{"formula": "Mo2Ni3P", "sg": "P63/mmc", "xc": "PET-OMat-S (machine-learned potential)", "volume of the conventional unit cell (Z = 2) [Å³]": 144.2}
{"formula": "Y3Pt2Ag3", "sg": "P-62m", "xc": "PBEsol", "volume of the conventional unit cell (8 atoms) [Å³]": 168.7, "volume per atom [Å³]": 21.08}